Computed values

Crystal & Space group & Functional & Result \\
\hline
C6H14N4O4S & C2/c, monoclinic & r2SCAN+rVV10 & ΔE_f -0.44 eV per atom \\
Fe2(O2)F5 & Imma & r2SCAN+U & modulus of elasticity in shear 24.1 GPa; Young modulus 59.1 GPa; transverse contraction ratio 0.22; density 3.41 g/cm^3; bulk modulus 16.7 GPa; A^U 5.3 \\